DFT results

[DD-RSH-CAM] tetragonal rutile SnO2: computed band gap by DD-RSH-CAM = 4.14 eV [measured: band gap 3.5 eV (rutile)]